crystal; system; method; result; experiment
ilmenite-type zinc metagermanate; +2.4% biaxial strain in the (0001) plane, other dimensions held; PBEsol; "lowest Γ-point phonon frequency excluding acoustic modes (imaginary reported as negative) 109.2 cm⁻¹; relative permittivity ε_r (electronic contribution, averaged over directions) 4.680; polarization-averaged long-wavelength refractive index 2.163; extraordinary minus ordinary refractive index -0.066"; -
β-silicon carbide; -; r2SCANh; ε(0) 9.6; static permittivity = 10 (3C)